crystal	symmetry	method	remark	net magnetic moment [μB/formula unit]
Ni3Pt2CoFe6	P4mm	DFT-PBEsol	another spin order may be lower	20.47
LiBeMoO3	P63mc	r2SCAN+U	-	0.00
BeOs2	Pnma	DFT (r2SCAN)	-	0.00
Hf6Mn16Ge7	Fm-3m	DFT-PBE	another spin order may be lower	14.24
MnNi3Y2Ge4	P-4m2	DFT-PBEsol	other calculations of this phase find no net moment	2.34
InMg2N	P6_3/mmc	DFT (r2SCAN)	-	0.00
Cs3InCr2Cl9	P-3m1	r2SCAN+U+rVV10	-	0.00
LaGdV2O6	P4/mmm	hybrid DFT (HSE06)	not the ground state; doubtful	11.0
UN (uranium nitride)	Fm-3m	r2SCAN0	in its own antiferromagnetic order	0.00
Cs2NaGaBr6	Fm-3m	DFT (r2SCAN)	-	0.00
Ga2Ti	P6/mmm	WC	doubtful	0.00
Mn2HgCdS4	P3m1	DFT (r2SCAN)	not the ground state	10.0
BiNi2Y5	I4/mcm	DFT (r2SCAN)	-	0.00
LaOI (lanthanum oxyiodide)	P4/nmm	rev-vdW-DF2	-	0.00
Sc3In2N5	C2/m	DFT (r2SCAN)	-	0.00
Mo2LaO6	P-31m	DFT (r2SCAN)	the magnetic order is undecided	3.00
tetragonal scheelite bismuth vanadate	-	DFT (r2SCAN)	-	0.00
CuCs5O3	P4/mmm	DFT-PBE	-	0.00
CrZrNbN3	I4mm	hybrid DFT (HSE06)	-	0.15
Pt2NiFe5	P-4m2	DFT (r2SCAN)	-	16.6
Sn2Pd2Sr	P4/nmm	DFT (r2SCAN)	-	0.00
ScSb7P8O32	Cm	rev-vdW-DF2	-	0.00
FeV2Ti	Immm	DFT (r2SCAN)	-	0.00
GdCu2Sn2	P4/nmm	PBE+U	-	0.00
CoHgC4N4Se4	I-4	PBEsol+SOC	-	3.00
Na2O2 (sodium peroxide)	P-62m	DFT (r2SCAN)	-	0.00
CrTe (chromium monotelluride)	I-4m2	DFT (LDA)	not the ground state	0.00
InZn3Co12N3	R3m	DFT (r2SCAN)	-	15.50
Cu2BaTe2	Pnma	HSE06+D3	-	0.00
Ta2YTiO8	C2	HSE03	another spin order may be lower	1.00
antiperovskite Sr3SbN	-	DFT-PBE	-	0.00
MoTiHfS6	R3	mBEEF	another spin order may be lower	2.00